DFT-r2SCAN predicts that Al3Ga2Y2 (C2/m, No. 12) has an elastic stiffness C11 of 165 GPa, an elastic stiffness C12 of 38.0 GPa, an elastic stiffness C13 of 43.9 GPa, an elastic stiffness C22 of 157 GPa, an elastic stiffness C23 of 61.2 GPa and an elastic stiffness C33 of 136 GPa.
DFT-r2SCAN gives SnRh5Mg4 (P4/mmm, No. 123) a nearest-neighbour bond length d(Mg–Rh) of 2.66 Å and a nearest-neighbour bond length d(Rh–Sn) of 2.70 Å.
r2SCAN+U predicts that CrNbO4 (I41md) (at 600 K) has a cubic anharmonic force as a percentage of the harmonic force at classical thermal displacements of 20, a percent of heat-carrying phonon scattering due to four-phonon processes of 16 and a percentage contribution of tunneling to thermal conductivity of 18.
DFT-HSE06 gives HgSn2Bi2 (I4/mmm) a theoretical E_g of 0.0 eV.
DFT-HSE06 gives PtTiSSe3 (P3m1, No. 156) (remark: doubtful) a theoretical minimum vertical band gap of 0.840 eV.
r2SCAN+rVV10 predicts that a film of Pnnm Pd2B(010) on P-4m2 InGaSb2(112) [zincblende (110)] has a shortest distance across the interface of 2.41 Å and an interface dipole of 0.124 eV.
r2SCAN with HSE06 band edges gives Fe on Sn's site in Cu2HgSnSe3S (Cm) (remark: further charges may be stable) a no. of unpaired e⁻ (charge 0) of 4 and a no. of unpaired e⁻ (charge -1) of 5.
r2SCAN+rVV10 gives MgZnSe2 (Pmc21) (at 300 K) a cubic anharmonic force as a percentage of the harmonic force at classical thermal displacements of 22, a percent of heat-carrying phonon scattering due to four-phonon processes of 17 and a percentage contribution of tunneling to thermal conductivity of 1.